Calculated properties

* monoclinic Ag5InF8 [C2/m, no. 12]: r2SCAN me* 0.49 m0
* rhombohedral Pb2AcUS6 [R3, no. 146]: r2SCAN+rVV10 E_hull 95 meV/atom, cohesive energy Ec 4.84 eV per atom, ρ 6.20 g/cm^3, formation enthalpy with spin-orbit coupling -1.348 eV per atom